We ran r2SCAN on LaCu2Al5 (Immm, No. 71) and found that its plasma frequency is 4.18 eV, its rms Fermi velocity is 6.43 ×10⁵ m/s, its resistivity times mean free path is 19.2 ×10⁻¹⁶ Ω m², its lowest plasma frequency is 3.80 eV, its highest plasma frequency is 4.60 eV and its resistivity times mean free path along best axis is 16.5 ×10⁻¹⁶ Ω m².
When LiMnI3 (C2/m) is calculated with r²SCAN+U+rVV10, the quadrupole coupling size (Mn) is 8.44 MHz and the highest NQR line (Mn) is 2.52 MHz.
When TaFeRuGe (F-43m, No. 216) is calculated with r2SCAN, the colour CIELAB (L*) is 75, the colour CIELAB (a*) is 2, the colour CIELAB (b*) is -1 and the colour CIELAB (C*) is 2.
We ran HSE06+D3 on C12H12N2Te2 (P-1, No. 2) (at a pressure of 3 GPa) and found that its longest distance from C to its first shell of neighbours is 1.485 Å and its change in volume is -16.24 %.
We ran r2SCAN on the Mössbauer signal from 99Ru nuclei in La2FeRuSi2 (P-4m2, No. 115) and found that its isomer shift against Ru metal (Ru) is -0.16 mm/s, its quadrupole coupling (Ru) is 0.32 mm/s, its field gradient Vzz (Ru) is 4.08 ×10²¹ V/m² and its field gradient's asymmetry (Ru) is 0.00.
When 15R-zinc sulphide is calculated with r2SCAN, the thermal pressure at 300 K (a) is 1.6 MPa/K, the thermal pressure at 300 K (b) is 1.6 MPa/K and the thermal pressure at 300 K (c) is 1.6 MPa/K.
When Sr2CaPt (Pnma, No. 62) is calculated with r2SCAN, the quadrupole coupling size (Ca) is 3.61 MHz and the highest NQR line (Ca) is 0.769 MHz.
We ran LDA on ZrCoBi (F-43m) and found that its calculated band gap is 1.03 eV.
When La2MnSnO6 (R-3, No. 148) is calculated with r²SCAN+U shifted to the HSE06 gap, the onset of direct absorption at 1 per μm is 3.97 eV, the calculated onset above band gap is 0.51 eV, the onset of direct absorption at 10 per μm is 4.38 eV, the direct absorption at 589 nm is 0.00 per μm and the efficiency of an ideal solar cell 0.5 μm thick by direct absorption is 0.3 %.
When Ho4H9 (I4/mmm) is calculated with r2SCAN, the density is 8.26 g/cm³, the energy above competing phases is 7 meV/atom and the states at Fermi level is 0.18 per eV per atom.
We ran HSE06 on C26H20N2 (C2, No. 5) and found that its calculated band gap is 2.53 eV.
When HfTiAs (Cmm2, No. 35) ((2,2) superlattice) is calculated with r2SCAN, the volume is 17.6 Å³/atom.
We ran r2SCAN on TiSnSe2 (R-3m, No. 166) and found that its unscreened plasma energy of free electrons is 4.11 eV, its least unscreened plasma energy over polarisations is 1.72 eV, its lowest plasmon is 6.95 eV, its plasmonic quality −ε1/ε2 at 633 nm is 0.07 and its sunlight absorbed by an opaque piece is 46 %.
When Pd2SbTe (P-6m2, No. 187) is calculated with r2SCAN, the absorption of a small sphere in water (400 to 700 nm) is 24 μm²/μm³ and the absorption of a small sphere in water (700 to 1350 nm) is 3.6 μm²/μm³.
When InGaO3 (R32, No. 155) is calculated with PBEsol (remark: without LO-TO splitting), the top optical phonon is 622 cm-1.
When Cd2SbPO6 (Cmcm, No. 63) (in the unit cell of Mg2SbPO6) is calculated with r2SCAN (remark: doubtful), the hole mass (harmonic mean over directions) is 1.675 m_e.
We ran PBEsol+D3(BJ) on silver(I) fluoride (P6_3/mmc, No. 194) (remark: doubtful: it relaxed to a cell whose proportions differ from the given one's by over 8%) and found that its lowest optical phonon at the zone centre (negative if imaginary) is 53.15 cm⁻¹.
When Ta2Ni3Al (P6_3/mmc, No. 194) is calculated with r2SCAN, the bulk modulus is 212 GPa.
We ran r2SCAN on ErPS4 (I4_1/acd, No. 142) and found that its mean Bader basin volume (Er) is 15.3 Å³, its mean Bader basin volume (P) is 9.8 Å³ and its mean Bader basin volume (S) is 27.4 Å³.
When LiSi2O4(OH) (C2/m) is calculated with diffusion Monte Carlo on cohesion (with LDA's fixed nodes), the cohesive energy by diffusion Monte Carlo is 5.58 eV per atom.
When La2ScAl (P4mm) is calculated with r2SCAN, the mean Bader basin volume (La) is 32.7 Å³, the mean Bader basin volume (Sc) is 17.9 Å³ and the mean Bader basin volume (Al) is 31.8 Å³.
When Sr4Ca3Zn (P4/mmm, No. 123) is calculated with r2SCAN, the shear modulus is 8.5 GPa, the Young's modulus is 21.8 GPa, the Poisson ratio is 0.28, the density is 2.52 g/cm³, the hydrostatic bulk modulus is 16.3 GPa and the universal anisotropy index is 1.1.
We ran HSE06 on InUF6 (Fm-3m, No. 225) and found that its sizes of the largest moments within atomic spheres (U) is 0.87 μB.
When YCd4O(BO3)3 (Cm, No. 8) is calculated with r2SCAN, the calculated non-polar reference's band gap is 1.97 eV.